According to SevenNet-0 (machine-learned potential), As3Ge2Mg2P in C2, No. 5 has a unit cell volume of 395.6 Å³ and a number of atoms in the cell of 16. According to DFT (PBEsol), Eu2Ir3Pt in R-3m, No. 166 has a unit cell volume (hexagonal axes, 18 atoms) of 325.8 Å³. At the r2SCAN meta-GGA level, Mg2PtZn in P6_3/mmc, No. 194 shows a unit cell volume (8 atoms) of 141.1 Å³. At the rVV10 level, BClS in P2_1/m, No. 11 shows a unit cell volume (6 atoms) of 111.8 Å³ and a volume per atom of 18.64 Å³. At the DFT (PBEsol) level, Cu2CdHfSe4 in P1 shows a unit cell volume of 379.4 Å³, a number of formula units Z of 2 and a volume per atom of 23.71 Å³. According to DFT (PBEsol), Al4AsInP4 in R3m, No. 160 has a unit cell volume (hexagonal axes) of 656.2 Å³, a number of formula units Z of 3 and a volume per atom of 21.87 Å³. At the r2SCAN meta-GGA level, ordered Ge0.25Si0.75 in P2/m, No. 10 shows a unit cell volume (8 atoms) of 165.6 Å³. According to HSE06 hybrid DFT, GaMgZn2 in Pmma, No. 51 has a unit cell volume (8 atoms) of 136.7 Å³ and a volume per atom of 17.09 Å³. At the OFR2 level, Fe2Co5Ni2Si in P4/mmm shows a unit cell volume of 100.4 Å³ and a number of formula units Z of 1. At the DFT (PBE) level, Al2CuNi in P4/mmm, No. 123 shows a unit cell volume (4 atoms) of 50.74 Å³ and a volume per atom of 12.69 Å³. According to HSE06 hybrid DFT, zinc-blende ZnSe in F-43m, No. 216 has a unit cell volume of 185.1 Å³ and a number of formula units Z of 4. According to r2SCAN meta-GGA, Li4N2Ni in Immm, No. 71 has a unit cell volume of 172.2 Å³ and a number of atoms in the cell of 14. According to HSE06 hybrid DFT, tungsten trifluoride in Pm-3m, No. 221 has a unit cell volume (Z = 1) of 68.84 Å³ and a volume per atom of 17.21 Å³. According to HSEsol, rubidium tetrachloroaurate in C2/c, No. 15 has a unit cell volume (Z = 4) of 704.6 Å³ and a volume per atom of 29.36 Å³. According to HSE06 hybrid DFT, Ga2S2Se in I4_1md, No. 109 has a unit cell volume (20 atoms) of 504.2 Å³. According to DFT (PBEsol), indium niobate in F-43m, No. 216 has a unit cell volume of 700.4 Å³, a number of atoms in the cell of 24 and a volume per atom of 29.18 Å³. At the PET-OMat-S (machine-learned potential) level, BaSrZnAl in R3m shows a unit cell volume (hexagonal axes, 12 atoms) of 457.1 Å³. According to TPSS, silver aluminate in I-42d, No. 122 has a unit cell volume of 204.5 Å³ and a number of formula units Z of 4. At the SevenNet-0 (machine-learned potential) level, Sr2InVO6 in Fm-3m shows a unit cell volume (40 atoms) of 524.8 Å³. At the DFT (PBEsol) level, AgNi3Ru2 in Pm, No. 6 shows a unit cell volume of 75.53 Å³, a number of formula units Z of 1 and a volume per atom of 12.59 Å³. According to r2SCAN meta-GGA, BaNdMn2O5 in P4/mmm has a unit cell volume (9 atoms) of 120.1 Å³ and a volume per atom of 13.35 Å³. At the DFT-LDA level, Al2Ni in C2/m, No. 12 shows a unit cell volume (Z = 4) of 156.0 Å³. According to MACE-MPA-0 (machine-learned potential), Ga3La2Ni4Zn in P-4m2, No. 115 has a unit cell volume (10 atoms) of 178.0 Å³. At the r2SCAN meta-GGA level, Pt7Zn in Fm-3m, No. 225 shows a unit cell volume of 484.8 Å³, a number of formula units Z of 4 and a volume per atom of 15.15 Å³.